Simulation summary

Compound  Space group  Method  Result
Au₆ZnSn  No. 12  DFT (r2SCAN)  ε1 at 633 nm -16; dielectric loss factor ε″ at 633 nm wavelength 13
YPt₅Si₂  No. 71  DFT (r2SCAN)  absorptive part of the interband relative permittivity at 0.5 eV 39; absorptive part of the interband relative permittivity at 0.75 eV 34; absorptive part of the interband relative permittivity at 1 eV 35; absorptive part of the interband relative permittivity at 1.25 eV 33; absorptive part of the interband relative permittivity at 1.5 eV 27; absorptive part of the interband relative permittivity at 2 eV 21
CaAl₂Se₄  No. 82  r2SCAN+D3(BJ)  min. optical phonon freq. at Γ (imag. as negative) 81.04 cm-1; relative permittivity εr (electronic contribution, averaged over directions) 5.191; mean long-wavelength refractive index 2.278; optical birefringence (extraordinary minus ordinary) -0.085
Be12BC5  P4/nmm  DFT (r2SCAN)  net magnetic moment μ 0.0 Bohr magnetons per atom